According to SevenNet-0 (machine-learned potential), TaMg<sub>2</sub>N<sub>3</sub> in C2/m has a volume of the conventional unit cell (24 atoms) of 257.4 Å³.
At the r2SCAN meta-GGA level, SnGe<sub>4</sub>Se<sub>2</sub>Te<sub>3</sub> in Cm shows a volume of the unit cell of 547.8 Å³ and a number of atoms in the cell of 20.
At the r2SCAN+rVV10 level, Co<sub>2</sub>Se<sub>2</sub>ICl in Pmm2 shows a volume of the conventional unit cell of 128.5 Å³ and a number of atoms in the cell of 6.
According to r2SCAN meta-GGA, Mn2CrGeS6 in R3 has a volume of the conventional unit cell (hexagonal axes) of 540.8 Å³ and a number of formula units Z of 3.
At the HSE06 hybrid DFT level, GaAuMg in F-43m shows a unit cell volume of 241.4 Å³ and a number of formula units Z of 4.
At the DFT (PBEsol) level, B<sub>2</sub>AsSb in P3m1 shows a conventional cell volume (4 atoms) of 63.02 Å³.
According to DFT (PBEsol), Nb2RuPt in P4/mmm has a volume of the unit cell of 62.63 Å³ and a number of atoms in the cell of 4.
According to DFT (PBEsol), CdGeN2 in R-3m has a cell volume (hexagonal axes) of 191.9 Å³, a number of atoms in the cell of 12 and a volume per atom of 15.99 Å³.